crystal	system	method	remark	charge-state transition level (2+/+) referenced to the VBM [eV]	charge-state transition level (2+/+) under the CBM [eV]	charge-state transition level (+/0) referenced to the VBM [eV]	charge-state transition level (+/0) under the CBM [eV]
Si<sub>4</sub>N<sub>2</sub>O<sub>5</sub> glass	interstitial cobalt, site-averaged	DFT-HSE06	this method failed its lab check in oxides; a learned potential made the glass; HSE06 spreads holes too much in silica	1.13	4.32	3.01	2.44